First-principles data

| Compound | Space group | Case | Method | Frequency of the lowest Γ-point optical mode (negative values denote imaginary frequencies) [cm^-1] |
|---|---|---|---|---|
| Au$_{2}$AgNiIn$_{2}$ | C2 | +3% biaxial strain in (010), no Poisson relaxation | DFT-r2SCAN | 34.11 |